DFT results

## CdSnSbAs (space group Cc)
r²SCAN+rVV10 results
unit cell volume: 497.0 Å³
number of formula units Z: 4

## Ag₂CdGeSe₃Te (space group Cm)
DFT (r2SCAN) results
unit cell volume (16 atoms): 444.3 Å³